First-principles data

Ge3N4 (space group P31c); TASK; calculated energy difference ΔEg between the smallest direct and fundamental band gaps in TASK 0.05 eV
defect chalcopyrite Ga2Se4Zn; TASK; calculated energy difference ΔEg between the smallest direct and fundamental band gaps in TASK 0.00 eV
gahnite (Al2O4Zn); TASK; calculated energy difference ΔEg between the smallest direct and fundamental band gaps in TASK 0.00 eV
CKNO (space group Ima2); TASK; calculated energy difference ΔEg between the smallest direct and fundamental band gaps in TASK 0.08 eV